* tetragonal ordered MgTe0.2Se0.8 [I-4m2]: r2SCAN+rVV10 unit cell volume 547.8 Å³, number of atoms in the cell 20
* SiO2 [Pbca]: PBEsol conventional cell volume (Z = 8) 194.6 Å³
* tetragonal Nb5Mn [P4/mmm]: MACE-MPA-0 (machine-learned potential) unit cell volume 102.0 Å³, number of atoms in the cell 6
* Tl2Mg3Se4 [Ibam]: r2SCAN+rVV10 cell volume (Z = 4) 989.3 Å³